Computed values

WSi2N4 on PtTe2 / r²SCAN+rVV10 with HSE06 band edges (remark: this method failed a lab check: barrier for holes) / band offset VBM(bottom layer) − VBM(top layer) 1.22 eV
PtSSe/PdS2 vdW heterojunction / r²SCAN+rVV10 with HSE06 band edges (remark: this method failed a lab check: barrier for holes) / band offset VBM(bottom layer) − VBM(top layer) -0.224 eV
InOBr on antimonene / r²SCAN+rVV10 with HSE06 band edges (remark: this method failed a lab check: barrier for holes) / band offset VBM(bottom layer) − VBM(top layer) 2.98 eV
SnSe2/HfNBr vdW heterojunction / r²SCAN+rVV10 with HSE06 band edges (remark: this method failed a lab check: barrier for holes) / band offset VBM(bottom layer) − VBM(top layer) -0.484 eV
HfSSe/arsenene vdW heterojunction / r²SCAN+rVV10 with HSE06 band edges (remark: this method failed a lab check: barrier for holes) / band offset VBM(bottom layer) − VBM(top layer) 0.452 eV
GaS on HfNBr / r²SCAN+rVV10 with HSE06 band edges (remark: this method failed a lab check: barrier for holes) / band offset VBM(bottom layer) − VBM(top layer) -0.176 eV
MoSeTe/PtSe2 vdW heterojunction / r²SCAN+rVV10 with HSE06 band edges (remark: this method failed a lab check: barrier for holes) / band offset VBM(bottom layer) − VBM(top layer) -0.700 eV
SnSe2 on HfS2 / r²SCAN+rVV10 with HSE06 band edges (remark: this method failed a lab check: barrier for holes) / band offset VBM(bottom layer) − VBM(top layer) -0.358 eV